Compound; Symmetry; Functional; Calculated E_gap [eV]
CoVO3; P-1; HSE06; 2.74